Simulation summary

formula  symmetry  theory  ΔE_ads of undissociated NH3 at the r²SCAN level [eV]
(0 0 1)-oriented ZrNi2Si2 surface  I4/mmm, tetragonal  DFT (r2SCAN)  -1.07